Computed values

We ran DFT-PBEsol on Cs2SCl4IBr (I4mm, No. 107) (remark: without LO-TO splitting) and found that its maximum zone-center phonon frequency (no LO-TO splitting) is 326 cm^-1.
When interstitial oxygen (O_i) in bismuth magnesium oxide (Bi2MgO4) (C2/m, No. 12) (under the most favorable growth conditions for the defect) is calculated with r2SCAN with HSE06 band edges, the E_form at the VBM (q = -2) is 4.99 eV.
When Gd3WO6(BO3) (P63) is calculated with DFT-r2SCAN, the single-crystal elastic constant C11 is 222 GPa, the single-crystal elastic constant C12 is 93.5 GPa, the single-crystal elastic constant C13 is 86.7 GPa, the single-crystal elastic constant C33 is 230 GPa and the single-crystal elastic constant C44 is 56.9 GPa.
We ran DFT-r2SCAN on Ba2Cu2Zn3 (C2/m) and found that its L* is 81, its colour parameter a* is 0.00, its b* value is 3 and its chroma in the CIE L*a*b* colour space is 3.
When C on O's site in KGeO(PO4) (Pna21) (site 4a at 0.11 0.81 0.53) is calculated with r2SCAN with HSE06 band edges, the emission linewidth at 300 K for electron capture by the +2 charge state is 1.01 eV.
We ran PBEsol+DMFT on NiSn2 (Fm-3m) and found that its largest screened d-shell local moment in the paramagnetic phase is 0.039 Bohr magnetons and its largest instantaneous d-shell magnetic moment is 0.954 Bohr magnetons.
When negative charge carriers (e⁻) in silver cadmium aluminum telluride (AgCd2AlTe4) (I-42m, No. 121) is calculated with r2SCAN + SOC, the thermopower at 900 K for a doping level of 1e+18 cm⁻³ is -375 μV/K, the thermopower at 900 K for a doping level of 1e+19 cm⁻³ is -191 μV/K and the thermopower at 900 K for a doping level of 1e+20 cm⁻³ is -84 μV/K.
When lanthanum palladium sulfide (La2PdS3) (C2/c, No. 15) is calculated with r2SCAN+rVV10, the closest Pd–S contact distance is 2.33 Å and the closest La–S contact distance is 2.87 Å.
We ran r2SCAN + SOC on negative charge carriers (e⁻) in Sr3Ti2O5F4 (I4/mmm, No. 139) and found that its thermopower at 300 K for a doping level of 1e+18 cm⁻³ is -499 μV/K, its thermopower at 300 K for a doping level of 1e+19 cm⁻³ is -302 μV/K, its thermopower at 300 K for a doping level of 1e+20 cm⁻³ is -127 μV/K and its thermopower at 300 K for a doping level of 1e+21 cm⁻³ is -103 μV/K.
When C5H10CuO6 (P21, No. 4) is calculated with r2SCAN+rVV10, the effective mass of holes in the a direction is 1.6 m_e and the hole eff. mass (b direction) is 47 m_e.
When scandium palladium telluride (Sc7Pd2Te2) (Imm2, No. 44) is calculated with DFT-r2SCAN, the calculated band-gap energy (incl. SOC) is 0.00 eV.
When Im-3m Cr(110) on P212121 As2O5(100) is calculated with r2SCAN+rVV10 (remark: this method failed a lab check: work of separation), the ideal work of separation (W_sep) is 4.57 J/m2.
We ran DFT-HSE06 on the neutral copper interstitial (Cu_i) in TiSiO4 (P63mc, No. 186) (36-atom supercell, referenced to the pure elements) (remark: doubtful: it includes the strain energy of another functional's geometry) and found that its defect formation energy is 3.14 eV.
We ran HSE06+BSE on LiNbO3-type ZnTiO3 (R3c) and found that its lowest direct exciton binding energy is 0.483 eV, its E_opt (first bright exciton) is 4.262 eV and its refractive index at 589 nm including excitonic effects is 2.442.
When P 2p core-level photoemission in chalcopyrite-type ZnGeP2 (reference: CoP, in space group 62) is calculated with DFT-r2SCAN, the binding energy relative to the valence band maximum is 128.28 eV, the binding energy shift ΔEB is -1.22 eV, the initial-state BE shift is -1.66 eV and the final-state contribution to the core-level shift is 0.44 eV.
We ran DFT-r2SCAN on zirconium copper arsenide (Zr2CuAs4) (P-4m2, No. 115) and found that its single-crystal elastic constant C11 is 209 GPa, its single-crystal elastic constant C12 is 82.5 GPa, its single-crystal elastic constant C13 is 82.6 GPa, its single-crystal elastic constant C33 is 136 GPa, its single-crystal elastic constant C44 is 64.2 GPa and its single-crystal elastic constant C66 is 75.4 GPa.